First-principles data

wurtzite magnesium selenide | PET-OMAD-S (machine-learned potential) | unit-cell volume (4 atoms): 104.6 Å³
Ta2Pt [P4/nmm] | r2SCAN+SOC | unit cell volume: 102.8 Å³ | number of formula units Z: 2 | volume per atom: 17.13 Å³
CuPt-ordered InAs0.5Sb0.5 | PBEsol | unit cell volume (hexagonal axes): 376.4 Å³ | number of atoms in the cell: 12
Ba4H4IBr3 [I4mm] | r2SCAN | cell volume V (Z = 2): 637.0 Å³